DFT results

DFT-r2SCAN predicts that orthorhombic GaTaHfB3 (No. 63) has a cell volume V (Z = 4) of 269.0 Å³.
DFT-r2SCAN gives Ca2C3 (C2/m) a cell volume V of 145.7 Å³ and a number of formula units Z of 2.